V2AgO6 (P-1, no. 2)
functional: DFT (r2SCAN)
remark: doubtful: it includes the strain energy of another functional's geometry
formation energy: -2.0 eV atom⁻¹

PbBi3O7 (C2221, no. 20)
functional: DFT (r2SCAN)
E_above_hull: 61 meV atom⁻¹
cohesive energy Ec: 3.79 eV atom⁻¹
volumetric mass density: 9.34 g/cm3
formation energy E_f calculated with spin–orbit coupling (SOC): -0.946 eV atom⁻¹

Lu2BiSbO6 (R3, no. 146), (0001) biaxial strain, ε∥ = +1%, ε⊥ = 0
functional: DFT (r2SCAN)
remark: doubtful
static k value: 9

Nb2RhAl3 (P63/mmc, no. 194)
functional: DFT (r2SCAN)
elastic constant C11: 304 GPa
elastic constant C12: 89.5 GPa
elastic constant C13: 125 GPa
elastic constant C33: 295 GPa
elastic constant C44: 107 GPa